Simulation summary

CrFe2PtN [P4/mmm, #123]
functional: r2SCAN
unscreened free-electron (Drude) plasma energy: 3.38 eV
minimum unscreened ħω_p over polarizations: 2.97 eV
lowest plasmon energy: 20.70 eV
plasmonic quality factor −ε1/ε2 at 633 nm: 0.24
solar absorptance αs (opaque): 41 %
daylight transmittance of a 10 nm film: 24 %